r2SCAN + spin-orbit coupling run on tetragonal double perovskite Sr2CaWO6, p-type carriers finished: peak thermoelectric power factor per relaxation time at room temperature = 26 ×10¹⁰ W/(m K² s), peak thermoelectric power factor per relaxation time at 600 K = 30 ×10¹⁰ W/(m K² s), peak thermoelectric power factor per relaxation time at 900 K = 33 ×10¹⁰ W/(m K² s)
r2SCAN+rVV10 with HSE06 band edges run on Cs2Te2 (#55), Br-on-Te substitution, optimal growth conditions for forming the defect finished: defect formation energy of the +1 charge state for E_F at the valence band edge = 0.46 eV, defect formation energy of the 0 charge state for E_F at the valence band edge = 0.96 eV, defect formation energy of the -1 charge state for E_F at the valence band edge = 1.76 eV
r2SCAN run on NiPd12In3 (#123) finished: electronic density of states at the Fermi level N(E_F) = 0.77 per eV per atom
r2SCAN run on TaV2Fe3 (P4/mmm) finished: CIELAB lightness = 76, colour parameter a* = 3, CIELAB yellow-blue coordinate b* = -1, CIE 1976 a,b chroma = 3
r2SCAN run on V2Ni2Rh (#12) finished: average volume per atom = 12 Å³/atom
r2SCAN+rVV10 shifted to the HSE06 gap run on Tm2GeAt2 (#164) (remark: 4f levels left out) finished: calculated absorption onset relative to the band gap = 0.60 eV, direct absorption onset at α = 10 μm⁻¹ = 1.14 eV, direct absorption coefficient at 589 nm = 25 per μm, ideal solar cell efficiency η (thickness L = 0.5 μm, direct absorption) = 9.3 %
r2SCAN run on CeSiO4 (I41/amd) finished: effective mass of electrons in the (001) plane = 38 m_e, electron effective mass along c = 33 m_e
PBE0 run on In3Y4BN8 (#156), P = 5 GPa finished: calculated minimum direct band gap = 1.929 eV